compound  space group  theory  result
Ca3Ni6PtC2  R-3m  r2SCAN  number of 3d electrons per nickel atom in filled states 8.8; Ni 3d-band center vs. E_F (occupied states) -2.19 eV; number of 5d electrons per platinum atom in filled states 9.3; Pt 5d-band center vs. E_F (occupied states) -3.44 eV; number of 2p electrons per carbon atom in filled states 3.6; C 2p-band center vs. E_F (occupied states) -5.52 eV
Na3B5O8S  P2_1/c  r2SCAN  number of 2p electrons per boron atom in filled states 1.2; boron 2p band centre (filled states only, valence band top at zero) -6.41 eV; number of 2p electrons per oxygen atom in filled states 4.9; oxygen 2p band centre (filled states only, valence band top at zero) -4.52 eV; number of 3p electrons per sulfur atom in filled states 4.9; sulfur 3p band centre (filled states only, valence band top at zero) -1.11 eV
CaAcAl3O7  P21  r2SCAN  number of 2p electrons per oxygen atom in filled states 5.2; oxygen 2p band centre (filled states only, valence band top at zero) -1.86 eV
Al2Te2IBr  Cm  r2SCAN+rVV10  number of 3p electrons per aluminum atom in filled states 1.7; number of 5s electrons per tellurium atom in filled states 1.7; tellurium 5s band centre (filled states only, valence band top at zero) -10.37 eV; number of 5p electrons per tellurium atom in filled states 4.3; tellurium 5p band centre (filled states only, valence band top at zero) -2.03 eV; number of 5p electrons per iodine atom in filled states 5.3
EuCdSn  P6_3mc  r2SCAN  number of 5d electrons per europium atom in filled states 1.8; Eu 5d-band center vs. E_F (occupied states) -2.92 eV; number of 4f electrons per europium atom in filled states 6.9; Eu 4f-band center vs. E_F (occupied states) -0.36 eV; number of 4d electrons per cadmium atom in filled states 9.9; Cd 4d-band center vs. E_F (occupied states) -9.45 eV
C10H11N3OS  P-1  r2SCAN+rVV10  number of 2p electrons per nitrogen atom in filled states 3.2; nitrogen 2p band centre (filled states only, valence band top at zero) -4.33 eV; number of 3p electrons per sulfur atom in filled states 4.3; sulfur 3p band centre (filled states only, valence band top at zero) -1.14 eV
MgTi4Se8  R-3m  r2SCAN  number of 3d electrons per titanium atom in filled states 2.7; Ti 3d-band center vs. E_F (occupied states) -3.01 eV; number of 4p electrons per selenium atom in filled states 4.7; Se 4p-band center vs. E_F (occupied states) -3.45 eV
K2(N3)Br  P4/mbm  r2SCAN  number of 3p electrons per potassium atom in filled states 6.0; potassium 3p band centre (filled states only, valence band top at zero) -12.70 eV; number of 2p electrons per nitrogen atom in filled states 3.3; nitrogen 2p band centre (filled states only, valence band top at zero) -4.17 eV; number of 4p electrons per bromine atom in filled states 5.8; bromine 4p band centre (filled states only, valence band top at zero) -1.55 eV
La2Ni4SnSb3  P-4m2  r2SCAN  number of 5d electrons per lanthanum atom in filled states 2.3; La 5d-band center vs. E_F (occupied states) -2.65 eV; number of 4f electrons per lanthanum atom in filled states 0.2; La 4f-band center vs. E_F (occupied states) -1.70 eV; number of 3d electrons per nickel atom in filled states 9.0; Ni 3d-band center vs. E_F (occupied states) -1.86 eV
GdCuAl2  Cmmm  r2SCAN  number of 3p electrons per aluminum atom in filled states 2.4; Al 3p-band center vs. E_F (occupied states) -2.64 eV
Ag2SnTe3  Cc  r2SCAN+rVV10  number of 4d electrons per silver atom in filled states 9.9; silver 4d band centre (filled states only, valence band top at zero) -4.13 eV; number of 5s electrons per tin atom in filled states 1.4; tin 5s band centre (filled states only, valence band top at zero) -8.33 eV; number of 5p electrons per tin atom in filled states 2.2; number of 5s electrons per tellurium atom in filled states 1.8
Mn2Pd2PtCu2  C2/m  r2SCAN  number of 3d electrons per copper atom in filled states 9.8; Cu 3d-band center vs. E_F (occupied states) -2.69 eV
HfTiCSe  P6_3mc  r2SCAN  number of 5d electrons per hafnium atom in filled states 3.0; number of 3d electrons per titanium atom in filled states 2.8; Ti 3d-band center vs. E_F (occupied states) -2.91 eV; number of 2p electrons per carbon atom in filled states 3.4; C 2p-band center vs. E_F (occupied states) -3.74 eV; number of 4p electrons per selenium atom in filled states 4.6
Cs3In2H4  C2/c  r2SCAN+rVV10  number of 1s electrons per hydrogen atom in filled states 1.3; H 1s-band center vs. E_F (occupied states) -4.12 eV
AgSbO3  C2/m  r2SCAN  number of 2p electrons per oxygen atom in filled states 5.0; oxygen 2p band centre (filled states only, valence band top at zero) -3.71 eV
Ti5Sn2C3  R-3m  r2SCAN  number of 3d electrons per titanium atom in filled states 2.8; Ti 3d-band center vs. E_F (occupied states) -2.80 eV; number of 5s electrons per tin atom in filled states 1.4; Sn 5s-band center vs. E_F (occupied states) -7.86 eV; number of 5p electrons per tin atom in filled states 2.9; number of 2p electrons per carbon atom in filled states 3.4